First-principles data

RhSn2 [Fddd] by r2SCAN -> unit cell volume 966.1 Å³, number of atoms in the cell 48
Mn2VO4 [P1] by r2SCAN+U -> unit cell volume 636.2 Å³, number of formula units Z 8
Ga2PSb [Pmc21] by r2SCAN -> unit cell volume 193.8 Å³, number of formula units Z 2
V4Mo3 [R-3m] by r2SCAN -> unit cell volume (hexagonal axes) 297.5 Å³, number of formula units Z 3
Mo2TiVO8 [Pmmm] by r2SCAN (remark: doubtful: the cell isn't fully relaxed) -> unit cell volume (12 atoms) 129.3 Å³, volume per atom 10.78 Å³
copper antimony ditelluride (CuSbTe2) [Pnma] by r2SCAN -> unit cell volume (Z = 4) 469.3 Å³, volume per atom 29.33 Å³
TiFeCuAl [F-43m] by PET-OMat-S (machine-learned potential) -> unit cell volume (16 atoms) 209.3 Å³, volume per atom 13.08 Å³
SnSi3Ge4 [P-43m] by SevenNet-0 (machine-learned potential) -> unit cell volume 187.1 Å³, number of atoms in the cell 8, volume per atom 23.38 Å³
BaCu3Si [P4/nmm] by PBEsol -> unit cell volume 183.3 Å³, number of formula units Z 2, volume per atom 18.33 Å³
YScGe [R3m] by r2SCAN -> unit cell volume (hexagonal axes, Z = 3) 246.2 Å³
CuZn15 [P-6m2] by r2SCAN -> unit cell volume (Z = 1) 220.5 Å³
CuPd2F6 [Pbcn] by r2SCAN -> unit cell volume (36 atoms) 464.4 Å³
Ta4W2Ru3 [P-3m1] by LDA -> unit cell volume 139.5 Å³, number of atoms in the cell 9
C2H8AsNO3 [P21] by r2SCAN+rVV10 -> unit cell volume (Z = 4) 531.0 Å³
manganese bismuth telluride (Bi2MnTe4) [R-3m] by optB88-vdW -> unit cell volume (hexagonal axes) 678.9 Å³, number of formula units Z 3, volume per atom 32.33 Å³
KSn [Cmcm] by r2SCAN -> unit cell volume (8 atoms) 327.9 Å³